Computed values

[r2SCAN+rVV10] PbAu2S2 (P2_1/c, no. 14): unit cell volume = 479.2 Å³, number of atoms in the cell = 20
[r2SCAN+U] Cs2AgNiF6 (Pmc2_1, no. 26): unit cell volume (20 atoms) = 324.0 Å³
[r2SCAN] TiAl (C2/m, no. 12): unit cell volume = 322.4 Å³, number of formula units Z = 10
[PBEsol] NiZn5 (Amm2): unit cell volume (12 atoms) = 154.7 Å³
[PBE0] Bi2Ga4O9 (Pbam): unit cell volume = 392.7 Å³, number of formula units Z = 2
[r2SCAN+rVV10] SrY2Te4 (P2/m): unit cell volume = 254.5 Å³, number of atoms in the cell = 7
[PBEsol] RuNiGe4 (R-3m, no. 166): unit cell volume (hexagonal axes, Z = 3) = 286.3 Å³, volume per atom = 15.91 Å³
[r2SCAN] BaSr2Zn2 (C2/c, no. 15): unit cell volume = 782.2 Å³, number of atoms in the cell = 20, volume per atom = 39.11 Å³